formula & symmetry & system & theory & remark & result & measured \\
\hline
GaNiCoSc & F-43m & - & r2SCAN & - & lattice parameter along the a axis 5.995 Å & - \\
galena (PbS) & Fm-3m & - & r2SCAN+rVV10 and r2SCAN & - & vibrational frequency with the highest IR intensity 61 1/cm; integrated intensity of the strongest infrared absorption band 2100 km/mol; total intensity of the IR-active modes 2100 km/mol; frequency of the highest polar LO mode 225 1/cm & zone-centre LO phonon 212 cm⁻¹ (cubic) \\
Ba3MgCd5As6 & P31m & - & HSE06 & - & valence-band Nv*K* at the HSE06 level 0.9; HSE06 hole effective mass along the lightest direction 0.27 m_e; largest eigenvalue of the HSE06 hole effective mass tensor 0.58 m_e; minimum vertical separation between the two highest valence bands near the VBM (HSE06) 0.07 eV; assured hole Fermi surface complexity factor (HSE06) 0.9; assured hole density-of-states effective mass (HSE06) 0.30 m_e & - \\
MoY2Te3O12 & Pnma & - & r2SCAN+rVV10 & - & in-plane electron mass 1.5 m_e; electron DOS effective mass 3.5 m_e; effective density of states in the conduction band at 300 K 1.7e+20 cm⁻³; gap to the next-higher conduction band 0.00 eV; effective hole mass 3.3 m_e; in-plane hole effective mass 2.4 m_e & - \\
CoO & P63mc & (10-10)-oriented surface, 14.9 Å film & BEEF-vdW & not the ground state; doubtful & WF 5.92 eV & CoO (Fm-3m): work function 4.6 eV (photoemission spectroscopy) \\
RbCs2Ge2Br7 & C2/m & germanium interstitial (Ge_i), in equilibrium with the phases into which the crystal would decompose & r2SCAN+rVV10 with HSE06 band edges & further charges may be stable & formation energy with the Fermi level at midgap 2.26 eV & - \\
In5ZnHf2Li4 & I4/mmm & - & r2SCAN+SOC & - & cell volume per atom 18.6 Å^3/atom & - \\
SnBa2GeN & P21/m & - & r2SCAN+rVV10 & - & 5p-projected electron count per Ba site in the occupied bands 6.0; Ba 5p-band center vs. EF (occupied states) -13.71 eV; 5s-projected electron count per Sn site in the occupied bands 1.6; Sn 5s-band center vs. EF (occupied states) -7.18 eV; 5p-projected electron count per Sn site in the occupied bands 3.2; Sn 5p-band center vs. EF (occupied states) -2.04 eV & - \\